First-principles data

We ran r2SCAN+U on rhombohedral Ni₄MgO₈ in R3̄m and found that its cell volume V (hexagonal axes) is 404.8 Å³, its number of atoms in the cell is 39 and its volume per atom is 10.38 Å³.
When cubic PtV₇ in Im3̄m is calculated with DFT (r2SCAN), the cell volume V (16 atoms) is 213.4 Å³ and the volume per atom is 13.34 Å³.
We ran r2SCAN+rVV10 on Cs2SnI4 in Cmce and found that its cell volume V is 1421 Å³ and its number of formula units Z is 4.
We ran DFT (r2SCAN) on CaZn2P2 in P-3m1 and found that its cell volume V (Z = 1) is 95.00 Å³.
When orthorhombic Ni₂Hf₃Si₃ in Cmcm is calculated with DFT (LDA), the cell volume V (32 atoms) is 464.0 Å³.
We ran DFT (r2SCAN) on orthorhombic SnSr₄As in Cmcm and found that its cell volume V (Z = 4) is 859.9 Å³ and its volume per atom is 35.83 Å³.
When tetragonal PdCo₂ in I4/mmm is calculated with DFT (LDA), the cell volume V (Z = 2) is 69.33 Å³.
We ran DFT (r2SCAN) on tetragonal Mn₄Nb₉Ge in I4/mcm and found that its cell volume V (56 atoms) is 922.3 Å³.
We ran DFT (r2SCAN) on tetragonal Ga₂Ca₂Sr in I4/mmm and found that its cell volume V is 310.6 Å³ and its number of formula units Z is 2.
We ran MACE-MPA-0 (machine-learned potential) on triclinic ordered Hf₀.₂₅Ti₀.₂₅Zr₀.₅O₂ in P1̄ and found that its cell volume V is 149.9 Å³ and its number of atoms in the cell is 12.
When rhombohedral GaB₃N₂As₂ in R3m is calculated with DFT-PBEsol, the cell volume V (hexagonal axes) is 268.7 Å³ and the number of formula units Z is 3.
We ran DFT (r2SCAN) on orthorhombic V₃Ti₉Ba₁₁KN₂₄ in Cmm2 and found that its cell volume V (96 atoms) is 1508 Å³ and its volume per atom is 15.71 Å³.
When monoclinic Bi₃ScBa₃ in C2/m is calculated with DFT (r2SCAN), the cell volume V (Z = 4) is 1228 Å³.
When Heusler Ru2MnSi in Fm-3m is calculated with DFT (r2SCAN), the cell volume V (16 atoms) is 203.5 Å³.
When Ba4SnTeS4 in P4/nmm is calculated with DFT (r2SCAN), the cell volume V is 662.6 Å³, the number of formula units Z is 2 and the volume per atom is 33.13 Å³.
When orthorhombic In₂SiO₃ in Cmc2₁ is calculated with DFT (r2SCAN), the cell volume V (Z = 4) is 395.8 Å³.
When monoclinic Cu₇Au₃ in C2/m is calculated with DFT-PBEsol, the cell volume V (Z = 2) is 262.4 Å³.
We ran DFT-PBEsol on Nb3PtO8 in Cm and found that its cell volume V (Z = 2) is 328.6 Å³.
When tetragonal Pr₅Si₄ in P4₁2₁2 is calculated with DFT (r2SCAN), the cell volume V (Z = 4) is 975.2 Å³.
When tetragonal TaGeSb in P4/nmm is calculated with vdW-DF-cx, the cell volume V (6 atoms) is 113.3 Å³.
When AlB2-type NbB2 in P6/mmm is calculated with DFT-PBEsol, the cell volume V (Z = 1) is 27.28 Å³.
We ran DFT-PBEsol on trigonal Zn₂NaRbP₂ in P3̄m1 and found that its cell volume V is 134.7 Å³, its number of formula units Z is 1 and its volume per atom is 22.45 Å³.
When triclinic Hg₅CdS₂Se₄ in P1 is calculated with DFT (r2SCAN), the cell volume V is 340.0 Å³ and the number of formula units Z is 1.
When monoclinic Cu₂O₅S in C2/m is calculated with B3LYP, the cell volume V is 401.9 Å³ and the number of atoms in the cell is 32.